Simulation summary

With SevenNet-0 (machine-learned potential), we obtain for Au₂CdGeS₃Se (Cm) a volume of the unit cell (16 atoms) of 398.4 Å³.
Calculations on YCu3Au2 (R3m) with DFT-r2SCAN yield a cell volume V (hexagonal axes, 18 atoms) of 286.2 Å³ and a volume per atom of 15.90 Å³.
With DFT-PBEsol, we obtain for ordered PbSe₀.₅Te₀.₅ (Pmc2₁) a cell volume V (8 atoms) of 249.6 Å³.
Calculations on ordered MoS₀.₅SeTe₀.₅ (P2₁/m) with r²SCAN+D3(BJ) yield a volume of the conventional unit cell of 258.3 Å³ and a number of atoms in the cell of 12.
Calculations on InB₃N₂P₂ (Cm) with rev-vdW-DF2 yield a cell volume of 180.7 Å³ and a number of formula units Z of 2.
Calculations on diamond cubic elemental silicon (Fd3̄m) with PET-MAD-S 1.6 (machine-learned potential) yield a unit-cell volume (8 atoms) of 161.4 Å³ and a volume per atom of 20.18 Å³.
With DFT-r2SCAN, we obtain for RbAuSeS2 (C2/c) a volume of the unit cell of 584.8 Å³, a number of formula units Z of 4 and a volume per atom of 29.24 Å³.
With DFT-r2SCAN, we obtain for ZnBeSi₂N₄ (I4̄) a volume of the conventional unit cell (16 atoms) of 148.5 Å³.
Calculations on InCu₃O₂ (R3̄m) with DFT-PBEsol yield a unit cell volume (hexagonal axes) of 277.8 Å³ and a number of atoms in the cell of 18.
With DFT-r2SCAN, we obtain for ZnSc₂₆N₂₇ (Fm3̄m) a volume of the unit cell (216 atoms) of 2452 Å³.
Calculations on WSiC2 (P63mc) with DFT-PBEsol yield a cell volume V (Z = 2) of 92.34 Å³ and a volume per atom of 11.54 Å³.
Calculations on Th₄C₃O (Pm3̄m) with DFT-r2SCAN yield a conventional cell volume of 149.0 Å³ and a number of formula units Z of 1.
Calculations on CO2 (P42/mnm) with r²SCAN+D3(BJ) yield a cell volume of 81.20 Å³, a number of atoms in the cell of 6 and a volume per atom of 13.53 Å³.
With SevenNet-l3i5+D3(BJ) (machine-learned potential), we obtain for cadmium diiodide (R3m) a cell volume (hexagonal axes, 54 atoms) of 1917 Å³.
Calculations on elemental selenium (Pm3̄m) with DFT-PBEsol yield a conventional cell volume (1 atom) of 21.67 Å³ and a volume per atom of 21.67 Å³.
Calculations on Au2CuSbS4 (I-42m) with PET-MAD-S 1.6 (machine-learned potential) yield a cell volume V of 351.0 Å³ and a number of formula units Z of 2.